When Y8Se (P-62m) is calculated with r²SCAN, the magnetization M is 0.02 μB per atom.